compound & space group & theory & result \\
\hline
gold tin phosphide AuSnP$_2$ & #12 & r2SCAN & 11 component of the elastic stiffness tensor in Voigt notation 253 GPa; 12 component of the elastic stiffness tensor in Voigt notation 29.7 GPa; 13 component of the elastic stiffness tensor in Voigt notation 44.0 GPa; 22 component of the elastic stiffness tensor in Voigt notation 150 GPa; 23 component of the elastic stiffness tensor in Voigt notation 44.6 GPa; 33 component of the elastic stiffness tensor in Voigt notation 79.4 GPa \\
silver magnesium tin selenide Ag$_2$MgSnSe$_4$ & #82 & r2SCAN+rVV10 and r2SCAN & 16 component of the elastic stiffness tensor in Voigt notation -0.3 GPa \\
Cs2ReF6 & P-3m1 & r2SCAN & 11 component of the elastic stiffness tensor in Voigt notation 46.4 GPa; 12 component of the elastic stiffness tensor in Voigt notation 20.2 GPa; 13 component of the elastic stiffness tensor in Voigt notation 17.6 GPa; 33 component of the elastic stiffness tensor in Voigt notation 32.2 GPa; 44 component of the elastic stiffness tensor in Voigt notation 13.2 GPa; 14 component of the elastic stiffness tensor in Voigt notation -3.1 GPa \\
barium neodymium molybdenum oxide BaNd$_2$Mo$_4$O$_{16}$ & #15 & r2SCAN & 11 component of the elastic stiffness tensor in Voigt notation 95.4 GPa; 12 component of the elastic stiffness tensor in Voigt notation 40.2 GPa; 13 component of the elastic stiffness tensor in Voigt notation 22.7 GPa; 22 component of the elastic stiffness tensor in Voigt notation 122 GPa; 23 component of the elastic stiffness tensor in Voigt notation 37.3 GPa; 33 component of the elastic stiffness tensor in Voigt notation 68.9 GPa \\